Simulation summary

CaBi4O9 (P2/c, No. 13) by r2SCAN+rVV10 → frequency of ²⁰⁹Bi's highest NQR line 53.6 MHz